## rock salt scandium antimonide (space group Fm-3m)
DFT-r2SCAN results
total EPC strength λ: 0.093
mean free path le of conduction electrons at 300 K: 31.17 nm

## hcp Cd (space group P63/mmc), -1.5% biaxial strain in the (10-10) plane
DFT-PBEsol results
total EPC strength λ: 0.407
mean free path le of conduction electrons at 300 K: 17.48 nm
observed: unstrained Cd (hcp, P63/mmc): electron–phonon coupling constant = 0.38

## bcc potassium, under biaxial strain of -1.6% in the (110) plane
DFT-PBEsol results
total EPC strength λ: 0.117
mean free path le of conduction electrons at 300 K: 40.84 nm
observed: unstrained K (Im-3m): electron–phonon coupling constant = 0.13 (recommended thermodynamic lambda)

## cubic niobium monocarbide, at p = 1.5 GPa
DFT-PBEsol results
total EPC strength λ: 0.791
mean free path le of conduction electrons at 300 K: 4.198 nm
observed: NbC (Fm-3m) at ambient pressure: electron–phonon coupling constant = 0.61

## rock salt scandium phosphide, at p = 8 GPa
DFT-PBEsol results
total EPC strength λ: 0.113
mean free path le of conduction electrons at 300 K: 34.54 nm

## NaTl-type lithium aluminide, at p = 15 GPa
DFT-r2SCAN results
total EPC strength λ: 0.171
mean free path le of conduction electrons at 300 K: 20.13 nm

## rock salt zirconium carbide (space group Fm-3m), at p = 2 GPa
DFT-PBEsol results
total EPC strength λ: 0.169
mean free path le of conduction electrons at 300 K: 23.05 nm

## Na (space group Im-3m), -1% biaxial strain in the (110) plane
DFT-PBEsol results
total EPC strength λ: 0.178
mean free path le of conduction electrons at 300 K: 40.14 nm
observed: unstrained Na (Im-3m): electron–phonon coupling constant = 0.16 (empirical, from tunnelling, Tc and specific heat)

## AgAl (space group Pmmn)
DFT-PBEsol results
total EPC strength λ: 0.246
mean free path le of conduction electrons at 300 K: 21.69 nm

## B1 hafnium nitride
DFT-r2SCAN results
total EPC strength λ: 0.969
mean free path le of conduction electrons at 300 K: 4.323 nm

## L12 LuAl3
DFT-PBEsol results
remark: doubtful
total EPC strength λ: 0.248

## B2 RuAl (space group Pm-3m)
DFT-r2SCAN results
total EPC strength λ: 0.389
mean free path le of conduction electrons at 300 K: 8.740 nm

## Nb3Sb (space group Pm-3n)
DFT-r2SCAN results
remark: doubtful
total EPC strength λ: 0.373
mean free path le of conduction electrons at 300 K: 5.261 nm
observed: electron–phonon coupling constant = 0.3 (A-15, average over Fermi surface, heat capacity)

## CrB-type tantalum monoboride
DFT-PBEsol results
total EPC strength λ: 0.238
mean free path le of conduction electrons at 300 K: 18.03 nm

## AlB2-type scandium diboride, +2.25% shear deformation between [11-20] and [1-100]
DFT-PBEsol results
total EPC strength λ: 0.305
mean free path le of conduction electrons at 300 K: 13.73 nm

## A15 Mo3Ga
DFT-PBEsol results
total EPC strength λ: 0.437
mean free path le of conduction electrons at 300 K: 5.848 nm

## D022 NbAl3 (space group I4/mmm), -1% uniaxial strain along [110]
DFT-PBEsol results
remark: doubtful
total EPC strength λ: 0.066
mean free path le of conduction electrons at 300 K: 44.19 nm